Simulation summary

| crystal | space group | case | method | remark | result | expt. |
|---|---|---|---|---|---|---|
| P63/mmc Pt2Si3(0001) on P-3m1 HfSe2(0001) | - | - | r2SCAN+rVV10 | this method failed a lab check: work of separation | ideal work of separation (W_sep) 1.20 J/m^2 | - |
| CeHf7O16 | P-1 | holes | HSE06 hybrid DFT | - | S at carrier concentration 1e+18 cm⁻³ and T = 300 K 686 uV/K; S at carrier concentration 1e+19 cm⁻³ and T = 300 K 488 uV/K; S at carrier concentration 1e+20 cm⁻³ and T = 300 K 289 uV/K; S at carrier concentration 1e+21 cm⁻³ and T = 300 K 81 uV/K | - |
| AuIr4La8 | R-3m, #166 | - | r2SCAN meta-GGA | - | La–Ir nearest-neighbor distance 2.87 Å; La–Au nearest-neighbor distance 3.13 Å | - |
| Co4TiZn | F-43m, #216 | - | r2SCAN meta-GGA | - | wavelength of the reflectance dip 490 nm; R at the reflectance dip 54 % | - |
| Li3P7 | P212121, #19 | - | r2SCAN meta-GGA | - | shear modulus μ 13.0 GPa; elastic modulus 33.5 GPa; Poisson's ratio ν 0.29; mass per unit volume 2.00 g cm⁻³; bulk modulus (K) 26.1 GPa; Ranganathan–Ostoja-Starzewski anisotropy index 0.23 | - |
| Ba3CrO9Zr2 | C2/m, #12 | - | r2SCAN+U | - | energy above the convex hull 34 meV atom⁻¹; mass per unit volume 6.33 g cm⁻³ | - |
| Al4MnRh5 | P4/mmm, #123 | - | r2SCAN meta-GGA | - | Fermi-level DOS projected onto Mn 3d orbitals (per eV per Mn atom) 0.14; Fermi-level DOS projected onto Rh 4d orbitals (per eV per Rh atom) 0.18; Fermi-level DOS projected onto Al 3p orbitals (per eV per Al atom) 0.088 | - |
| rhodium(001)/hafnium germanate (001) interface | - | - | r2SCAN+rVV10 | this method failed a lab check: a work of adhesion's change between two substrates | separation work 1.59 J/m^2; work of adhesion (limited to the metal's work of cohesion) 1.59 J/m^2; Young's contact angle 119 deg | - |
| K6Br5Cl | C2/m | - | r2SCAN+rVV10 | - | CBM effective mass 0.40 m_e | - |
| Na3PmAc2Te6 | C2/m | - | r2SCAN+rVV10 | - | Pm–Te nearest-neighbor distance 3.18 Å; Na–Te nearest-neighbor distance 3.23 Å; Ac–Te nearest-neighbor distance 3.29 Å | - |
| O6SrTa2 | C2/c, #15 | - | r2SCAN+rVV10 | - | shear modulus μ 59 GPa; elastic modulus 151 GPa | - |
| ZrWS4 | P2/m | - | vdW-DF3-opt1 | - | computed Eg 0.00 eV | - |
| Cr2Te4Zn | Fd-3m, #227 | - | r2SCAN meta-GGA | - | mass per unit volume 6.09 g cm⁻³; energy relative to the most stable decomposition products -4 meV atom⁻¹; energy of cohesion 3.00 eV atom⁻¹ | - |
| AsCuPbS3 | Pmn21, #31 | - | B3LYP | - | static dielectric constant κ 13.5 | static permittivity = 40 (seligmannite, 295 K, at 2 GHz) |
| Y8PTe3Se3 | R-3m | - | r2SCAN+rVV10 | - | Y–P nearest-neighbor distance 2.75 Å; Y–Se nearest-neighbor distance 2.81 Å; Y–Te nearest-neighbor distance 3.06 Å | - |
| Al2La4PdPt | Pmm2, #25 | - | r2SCAN meta-GGA | - | enthalpy of formation -0.71 eV atom⁻¹ | - |
| Li2MgCl2Br2 | Cmmm | - | DFT (PBEsol) | doubtful | mh* (harmonic average over directions) 0.842 m_e | - |
| LaAs2P | Pm | - | r2SCAN meta-GGA | - | bulk modulus K 66 GPa | - |
| CaCuS2SeY | Cmcm, #63 | - | r2SCAN meta-GGA | - | static dielectric constant κ 15.1 | - |
| Pt4Sn | I4/m | (101) surface, 10.2 Å film | r2SCAN+SOC | - | D(E) averaged from about 0.2 eV below to about 0.2 eV above EF 0.793 states/eV per atom | - |
| AsFeZr | I4/mmm, #139 | - | r2SCAN meta-GGA | - | Fe–As nearest-neighbor distance 2.58 Å; Zr–As nearest-neighbor distance 2.73 Å | - |
| CrMn2V | P4/mmm, #123 | - | r2SCAN+SOC | - | V orbital moment for magnetization along the c axis -0.021 Bohr magnetons; orbital moment μL of V for spins parallel to the a axis -0.022 Bohr magnetons | - |
| Ba2Ge2OSc2 | I4/mmm, #139 | - | r2SCAN+rVV10 | - | density of states at the Fermi level 0.011 per eV per atom | - |
| SrLaAuTe2S | Cmcm | - | r2SCAN+rVV10 | - | mean Sr Bader volume 20.0 Å^3; mean La Bader volume 21.6 Å^3; mean Au Bader volume 25.1 Å^3; mean Te Bader volume 39.9 Å^3; mean S Bader volume 26.5 Å^3 | - |
| B4Co3Cr3 | Amm2, #38 | - | r2SCAN meta-GGA | - | shear modulus μ 153 GPa; elastic modulus 374 GPa; Poisson's ratio ν 0.22; mass per unit volume 7.17 g cm⁻³; bulk modulus (K) 215 GPa; Ranganathan–Ostoja-Starzewski anisotropy index 1.3 | - |
| OSe3Te | P1, #1 | p-type carriers | HSE06+SOC | - | S at carrier concentration 1e+18 cm⁻³ and T = 600 K 596 uV/K; S at carrier concentration 1e+19 cm⁻³ and T = 600 K 399 uV/K; S at carrier concentration 1e+20 cm⁻³ and T = 600 K 212 uV/K; S at carrier concentration 1e+21 cm⁻³ and T = 600 K 78 uV/K | - |
| GaMo4S8 | F-43m, #216 | - | BEEF-vdW | - | enthalpy of formation -0.77 eV atom⁻¹ | - |
| κ-CoMo4Zr9 | - | - | r2SCAN meta-GGA | without LO-TO splitting | highest Γ-point phonon frequency 245 cm^-1 | - |
| ZnBeTe2 | Pmn21 | Te on Zn's site | r2SCAN+rVV10 with HSE06 band edges | - | ZPL (h⁺ capture at q = -1) 1.44 eV; relaxation energy E_rel (hole capture, initial charge -1) 0.70 eV; vertical emission energy for radiative hole capture by the -1 state 0.74 eV; full width at half maximum of the emission band at 300 K for hole capture at charge -1 0.45 eV | - |
| alpha-Ga2O3 | - | N substituting for O, in the growth that favours it most | r2SCAN with HSE06 band edges | - | midgap formation energy 2.65 eV | - |
| BO3Sb | Cc, #9 | - | r2SCAN+rVV10 shifted to the HSE06 gap | - | long-wavelength refractive index 1.89; ε∞ 3.58; optical constant n at 589 nm 1.94; birefringence Δn at long wavelengths 0.117; birefringence value (Δn) at λ = 589 nm 0.131; Abbe number 30 | - |
| A15 Cr3Pt | Pm-3n | +1.5% biaxial strain in the (111) plane | DFT (PBEsol) | - | D(E) averaged from about 0.2 eV below to about 0.2 eV above EF 1.451 states/eV per atom; strain energy 4.772 meV atom⁻¹; average of the two in-plane principal stresses (tension taken as positive) 4.254 GPa | - |